Computed values

tetragonal As1 Cr1 La1 O1 (space group P4/nmm) by DFT-PBEsol -> current-weighted MFP at 300 K 2.8 nm, current spin polarisation magnitude abs(P) 0.0 %
cubic Co1 Fe7 (space group Im3̄m) by DFT-PBEsol -> current-weighted MFP at 300 K 12 nm, spin polarisation of the current towards the majority spin 27 %
rhombohedral Fe1 Rh4 Si2 (space group R3̄m) by DFT-PBEsol -> current-weighted MFP at 300 K 26 nm, spin polarisation of the current towards the majority spin 76 %
Co2Ni (space group P-3m1) by DFT-PBEsol -> current-weighted MFP at 300 K 69 nm, spin polarisation of the current towards the majority spin 88 %
cubic Np1 P1 (space group Fm3̄m) by DFT-PBEsol -> current-weighted MFP at 300 K 12 nm, spin polarisation of the current towards the majority spin -71 %